Sr3Zn4Ge4 in Immm by r²SCAN => R(450 nm) 54 %, R(550 nm) 48 %, R(633 nm) 44 %, R(650 nm) 43 %
orthorhombic MoMnCo in Imma by r²SCAN => R(450 nm) 62 %, R(550 nm) 62 %, R(633 nm) 60 %, R(650 nm) 61 %
tetragonal Ba2IrPdGe in P4/nmm by r²SCAN => R(450 nm) 34 %, R(550 nm) 40 %, R(633 nm) 42 %, R(650 nm) 42 %
tetragonal VWRh6 in P4/mmm by r²SCAN => R(450 nm) 73 %, R(550 nm) 73 %, R(633 nm) 69 %, R(650 nm) 68 %